Q: What does DFT (r2SCAN) give for IrKTeO6 [Imma]?
A: The electron effective mass is 1.20 electron masses.

Q: What does DFT (r2SCAN) give for Cu6SnWS8 [F-43m]?
A: The electron Frohlich coupling is 0.160, the electron polaron binding is 5.3 meV, the electron polaron mass is 0.22 m_e, the hole Frohlich coupling is 0.374, the hole polaron binding is 12 meV and the mean longitudinal polar phonon is 33 meV.

Task: estimate the r2SCAN+U result for Co3BiO8 [C2/m].
Answer: energy above hull 196 meV/atom, density 6.09 g/cm³ and formation energy with spin-orbit coupling -0.830 eV/atom

Q: What does DFT (r2SCAN) give for CuLa2Ge2 [C2/m]?
A: The magnetic moment is 0.0 μB per atom.